AgSbS in Pnma
functional: r2SCAN, with the LDA for the positron
defect-free positron lifetime τ_bulk: 249 ps